formula, symmetry, case, experiment, method, result
Nb6CuP2, P-62m, on the lattice of Zr6CuP2, -, PBEsol+DMFT, Sommerfeld coefficient γ 25.371 mJ/(mol K²)
CaPd3Cu2, P6/mmm, -, -, r2SCAN meta-GGA, energy above hull (E_hull) 44 meV/atom; atomisation energy per atom 4.07 eV per atom; electronic density of states at the Fermi level N(E_F) 0.37 per eV per atom; bare linear specific-heat coefficient γ_b 5.16 mJ/(mol K²); ρ 8.01 g/cm3
IrCoCuAl, -, "(110) thin film, about 8 Å thick, with Ga for the outermost Al", -, PBEsol+DMFT, Sommerfeld coefficient γ 18.752 mJ/(mol K²)
SrLa5Mg6, Immm, -, -, r2SCAN meta-GGA, energy above hull (E_hull) 21 meV/atom; atomisation energy per atom 2.74 eV per atom; electronic density of states at the Fermi level N(E_F) 0.94 per eV per atom; bare linear specific-heat coefficient γ_b 26.5 mJ/(mol K²); ρ 3.97 g/cm3
Pd5In, R32, -, -, PBEsol+DMFT, Sommerfeld coefficient γ 6.660 mJ/(mol K²)
NiAs-type aluminum arsenide (AlAs), P6_3/mmc, -, AlAs (F-43m): heat capacity 46 J/(mol K) (single crystal), r2SCAN meta-GGA, heat capacity C_v at 50 K 11.0 J/(mol K); heat capacity C_v at 100 K 28.4 J/(mol K); heat capacity C_v at 200 K 42.4 J/(mol K); heat capacity C_v at 298 K 46.2 J/(mol K); heat capacity C_v at 600 K 49.0 J/(mol K); heat capacity C_v at 1000 K 49.6 J/(mol K)
iron(III) vanadate (FeVO4), P-43m, -, -, "r2SCAN, quasi-harmonic to first order, at constant pressure, with the electrons' part, if any", r2SCAN-calculated heat capacity Cp at 300 K 112.2 J/(mol K)
HT-TiPtGe, Pnma, -, -, r2SCAN meta-GGA, energy above hull (E_hull) 131 meV/atom; atomisation energy per atom 5.59 eV per atom; electronic density of states at the Fermi level N(E_F) 0.12 per eV per atom; bare linear specific-heat coefficient γ_b 0.87 mJ/(mol K²); ρ 11.22 g/cm3; spin-orbit-corrected formation energy per atom -0.830 eV per atom
Hf2CrMn3, R-3m, +0.75% uniaxial strain along [1-100], -, PBEsol+DMFT, Sommerfeld coefficient γ 55.926 mJ/(mol K²)
SrCa2Sb2, P-3m1, -, -, r2SCAN meta-GGA, frequency of the lowest Γ-point optical mode (negative values denote imaginary frequencies) 74.94 cm⁻¹; linear CTE α_avg (300 K) 13.12 ×10⁻⁶ K⁻¹; average Grüneisen parameter at 300 K 1.151; isobaric heat capacity C_p at T = 300 K 122.30 J/(mol K); entropy S at T = 298.15 K 206.65 J/(mol K)
Ni4CuAl, P-1, -, -, r2SCAN meta-GGA, energy above hull (E_hull) 82 meV/atom; atomisation energy per atom 4.55 eV per atom; electronic density of states at the Fermi level N(E_F) 0.80 per eV per atom; bare linear specific-heat coefficient γ_b 11.28 mJ/(mol K²); ρ 8.18 g/cm3
3R-calcium digermanide (CaGe2), R-3m, -, -, "a learned potential, harmonic, at constant volume, without any electrons' part, on a structure that the potential relaxed and DFT didn't", harmonic vibrational heat capacity at T = 298 K using a machine-learning force field (MLFF) 70.5 J/(mol K)
copper(II) carbodiimide (CuCN2), Cmcm, on the lattice of NiCN2, -, PBEsol+DMFT, Sommerfeld coefficient γ 5.368 mJ/(mol K²)
MnP-type vanadium monosulfide (VS), -, -1% biaxial strain in the (001) plane, -, PBEsol+DMFT, Sommerfeld coefficient γ 6.840 mJ/(mol K²)
Y3Zn4Ga4, Immm, -, -, r2SCAN meta-GGA, energy above hull (E_hull) 35 meV/atom; atomisation energy per atom 3.27 eV per atom; electronic density of states at the Fermi level N(E_F) 0.44 per eV per atom; bare linear specific-heat coefficient γ_b 11.4 mJ/(mol K²); ρ 6.31 g/cm3
europium dibromide (EuBr2), P4/n, -, "heat capacity 82.4 J/(mol K) (tetragonal, 298.15 K)", r2SCAN+rVV10, heat capacity C_v at 50 K 42.9 J/(mol K); heat capacity C_v at 100 K 63.6 J/(mol K); heat capacity C_v at 200 K 71.7 J/(mol K); heat capacity C_v at 298 K 73.5 J/(mol K); heat capacity C_v at 600 K 74.4 J/(mol K); heat capacity C_v at 1000 K 74.7 J/(mol K)